First-principles data

DFT (r2SCAN) run on rhombohedral HfZr3Mo8 (space group R3m, No. 160) finished: E_f = -0.14 eV per atom
DFT (r2SCAN) run on tetragonal FeRh2Al3 (space group P4/mmm, No. 123) finished: E_f = -0.84 eV per atom
DFT (r2SCAN) run on tetragonal VWNi6 (space group P4/mmm, No. 123) finished: E_f = -0.14 eV per atom
DFT (LDA) run on triclinic C2H7N3Se2 (space group P-1, No. 2) (remark: doubtful: it includes the strain energy of another functional's geometry) finished: E_f = -0.13 eV per atom